{"compound": "monoclinic Ag1 Cs1 Hf1 S1 Se2", "space_group": "P2_1/m", "method": "r²SCAN+rVV10", "unit cell volume [Å³]": 329.0, "number of atoms in the cell": 12}